DFT results

1. CaTi₅O₁₁ in No. 62: r2SCAN, harmonic highest r2SCAN phonon frequency 922 cm^-1, wavenumber of the lowest-lying phonon that doubles the primitive unit cell at the r2SCAN level (negative for an unstable mode) 39.7 cm^-1, ratio of upper to lower edge energy of the lowest-energy phonon gap with the r2SCAN meta-GGA (taken as 1 if gapless) 1
2. Sr₂Pt₈P in No. 38: r2SCAN, harmonic highest r2SCAN phonon frequency 442 cm^-1, r2SCAN minimum phonon frequency ω_min over cell-doubling modes (< 0 if imaginary) 32 cm^-1, ratio of upper to lower edge energy of the lowest-energy phonon gap with the r2SCAN meta-GGA (taken as 1 if gapless) 1.09, one-dimensional root-mean-square displacement of platinum at 0 K from r2SCAN 0.03046 Å, mean force constant of Pt (r2SCAN) 176 N/m, one-dimensional root-mean-square displacement of platinum at 298 K from r2SCAN 0.073 Å
3. NbNiSi2 in P4/nmm: r2SCAN, harmonic highest r2SCAN phonon frequency 426 cm^-1, r2SCAN minimum phonon frequency ω_min over cell-doubling modes (< 0 if imaginary) 86 cm^-1, ratio of upper to lower edge energy of the lowest-energy phonon gap with the r2SCAN meta-GGA (taken as 1 if gapless) 1, harmonic vibrational heat capacity per unit volume at 298 K calculated with r2SCAN 2.599 MJ/(m³·K)
4. HfTaWB₂ in No. 38: r2SCAN, harmonic highest r2SCAN phonon frequency 654 cm^-1, r2SCAN minimum phonon frequency ω_min over cell-doubling modes (< 0 if imaginary) 77 cm^-1, upper bound of the lowest-frequency phonon gap divided by its lower bound (r²SCAN calculation, 1 without a gap) 2.24